DFT results

Task: estimate the PBEsol result for Pd₂Te₃ (R3̄m).
Answer: unit cell volume (hexagonal axes) 691.7 Å³ and number of atoms in the cell 30

Task: estimate the r2SCAN result for NaCu₄S₄ (R3̄m).
Answer: volume of the unit cell (hexagonal axes, 27 atoms) 456.3 Å³

Q: What does rVV10 give for Hf₄TiS₅Se₅ (P3m1)?
A: The unit cell volume is 354.8 Å³ and the number of formula units Z is 1.

Q: What does r2SCAN give for Na₂TiCrTe₄ (P2/m)?
A: The unit-cell volume is 215.4 Å³ and the number of atoms in the cell is 8.

Q: What does r2SCAN give for Li2HfV6N9 (P63/mcm)?
A: The unit cell volume is 317.5 Å³, the number of atoms in the cell is 36 and the volume per atom is 8.820 Å³.

Task: estimate the PBEsol result for GdLaRu4Si4 (Cmmm).
Answer: unit cell volume (20 atoms) 337.5 Å³

Task: estimate the SevenNet-l3i5 (machine-learned potential) result for GeTiO₄ (Cc).
Answer: volume of the conventional unit cell 527.3 Å³, number of atoms in the cell 24 and volume per atom 21.97 Å³

Task: estimate the r2SCAN result for VCrIr₆ (P4/mmm).
Answer: unit cell volume 110.6 Å³ and number of formula units Z 1

Q: What does r2SCAN give for LaCo2B2 (Fddd)?
A: The unit-cell volume is 513.1 Å³ and the number of atoms in the cell is 40.

Q: What does r2SCAN+rVV10 give for C3H4N4O2 (P21/c)?
A: The cell volume is 489.8 Å³ and the number of atoms in the cell is 52.

Q: What does r2SCAN+rVV10 give for GdBrCl (P6₃mc)?
A: The conventional cell volume (Z = 2) is 167.3 Å³ and the volume per atom is 27.89 Å³.

Q: What does PET-MAD-S 1.6 (machine-learned potential) give for Al (Cmcm)?
A: The unit cell volume is 68.98 Å³ and the number of atoms in the cell is 4.